Simulation summary

Q: What does linear response in r2SCAN give for rhombohedral TiNb₆Al [R3̄m]?
A: The e-ph coupling parameter λ from the r²SCAN meta-GGA is 1.03.